Calculated properties

crystal, space group, theory, result
AsGa7N2P4, "R3m, #160", r2SCAN meta-GGA, "conventional cell volume (hexagonal axes, Z = 3) 754.8 Å³; volume per atom 17.97 Å³"
PbMg4Te3Se2, C2/m, DFT (PBEsol), conventional cell volume (20 atoms) 501.2 Å³
monoclinic Ag3O4V, -, HSEsol, conventional cell volume 456.6 Å³; number of formula units Z 4
fcc Ag, -, DFT (PBEsol), conventional cell volume (4 atoms) 66.59 Å³
Al2Pt3Sc, "P63/mmc, #194", DFT (PBEsol), conventional cell volume (12 atoms) 188.6 Å³; volume per atom 15.72 Å³
cubic antiperovskite Ca3GeO, "Pm-3m, #221", r2SCAN meta-GGA, conventional cell volume 104.1 Å³; number of formula units Z 1
Mg2NiO10Zn7, "Cm, #8", PBE+U, conventional cell volume (Z = 2) 493.2 Å³
Sn, Pm-3m, DFT-LDA, conventional cell volume 26.92 Å³; number of atoms in the cell 1
HOScSe, "P21/m, #11", MS2, conventional cell volume 115.0 Å³; number of atoms in the cell 8
F3O4PSn3, "R3, #146", r2SCAN+rVV10, conventional cell volume (hexagonal axes) 546.5 Å³; number of atoms in the cell 33
3C-CSi, -, rSCAN, conventional cell volume 82.64 Å³; number of formula units Z 4; volume per atom 10.33 Å³
Al5GaN6, P31m, PET-OMat-S (machine-learned potential), conventional cell volume (Z = 1) 129.8 Å³; volume per atom 10.81 Å³
zinc-blende ZnS, F-43m, DFT (PBE), conventional cell volume (8 atoms) 161.1 Å³; volume per atom 20.13 Å³
AuH9KTc, "Imm2, #44", r2SCAN meta-GGA, conventional cell volume (24 atoms) 291.4 Å³
AlAs12B10In, "Cm, #8", DFT (PBE), conventional cell volume 763.4 Å³; number of atoms in the cell 48
Fe2Mo2O13Tl3, "Cm, #8", r2SCAN+U, conventional cell volume (Z = 2) 541.6 Å³; volume per atom 13.54 Å³